Simulation summary

r2SCAN with HSE06 band edges run on Sc3Si5 on Si(110), with segregated Ti (remark: this method failed its lab check) finished: electron barrier height = 0.57 eV, hole barrier height = 0.55 eV
r2SCAN with HSE06 band edges run on WSi2 on Si(111), with segregated Pd (remark: this method failed its lab check) finished: electron barrier height = 0.62 eV, hole barrier height = 0.50 eV
r2SCAN+rVV10 with HSE06 band edges run on LaCd(100)/K2PtCl4(111) (remark: this method failed a lab check: a barrier's change between two metals on one substrate) finished: electron barrier height = 0.70 eV, hole barrier height = 2.37 eV
r2SCAN with HSE06 band edges run on NbB on β-Ga2O3(001) (remark: this method failed its lab check) finished: electron barrier height = 0.36 eV, hole barrier height = 3.82 eV
r2SCAN with HSE06 band edges run on ScAl3 on N-terminated diamond(110) (remark: this method failed its lab check) finished: electron barrier height = 2.00 eV, hole barrier height = 3.30 eV
r2SCAN+rVV10 with HSE06 band edges run on 1L PdSe2/Bi(01-12) (remark: this method failed a lab check: a barrier's change between two contacts, against spectra) finished: electron barrier height = 0.662 eV, hole barrier height = 1.583 eV
r2SCAN+rVV10 with HSE06 band edges run on film of Nb(110) on LaAlO3(10−10) (rhombohedral perovskite structure) finished: electron barrier height = 1.30 eV
r2SCAN+rVV10 with HSE06 band edges run on Zn(0001) on Nb2O5(100) (B-type pentoxide structure) finished: electron barrier height = 0.347 eV
r2SCAN+rVV10 with HSE06 band edges run on P4/mmm TaRu(110) on P-1 Te3SeO8(001) (remark: this method failed a lab check: a barrier's change between two metals on one substrate) finished: electron barrier height = 1.68 eV, hole barrier height = 2.23 eV
r2SCAN with HSE06 band edges run on Zr on α-Ga2O3(0001) (remark: this method failed its lab check) finished: electron barrier height = 0.13 eV, hole barrier height = 4.50 eV
r2SCAN+rVV10 with HSE06 band edges run on Rh2P(100)/InP(100) (remark: this method failed a lab check: a barrier's change between two metals on one substrate) finished: electron barrier height = 0.50 eV, hole barrier height = 0.88 eV
r2SCAN+rVV10 with HSE06 band edges run on film of In(101) on SrHfO3(001) (orthorhombic perovskite structure) finished: electron barrier height = 1.86 eV
r2SCAN with hybrid band edges run on amorphous Al0.5Si0.5O1.07N0.46 on GaN (remark: a learned potential made the glass; this method failed a lab check: barrier for electrons) finished: conduction band offset (Al0.5Si0.5O1.07N0.46 relative to GaN) = 2.84 eV
r2SCAN+rVV10 with HSE06 band edges run on film of Ni(111) on AlF3(10−10) (rhombohedral trifluoride structure) finished: electron barrier height = 2.80 eV
r2SCAN+rVV10 with HSE06 band edges run on Fm-3m TaC(100) on Pnma SrIn2O4(001) (remark: this method failed a lab check: a barrier's change between two metals on one substrate) finished: electron barrier height = -0.08 eV, hole barrier height = 3.57 eV
r2SCAN+rVV10 with HSE06 band edges run on MnIr(110)/CuBr(110) (remark: this method failed a lab check: a barrier's change between two metals on one substrate) finished: electron barrier height = 1.33 eV, hole barrier height = 0.86 eV